When CsK3H4O4 (P1, #1) is calculated with r2SCAN, the average distance d_avg from Cs to the 9 nearest atoms is 2.922 Å.